- AlAs4GaIn2 (space group #38): DFT-LDA unit-cell volume 396.9 Å³, number of formula units Z 2
- Y2Zn6Th2O6S7 (space group P-4m2): r2SCAN meta-GGA unit-cell volume 422.3 Å³, number of formula units Z 1
- post-aragonite CO3Sr (space group #59): DFT (PBEsol) conventional cell volume (10 atoms) 114.6 Å³
- BaPtZn3 (space group #107): r2SCAN-L unit cell volume (10 atoms) 217.1 Å³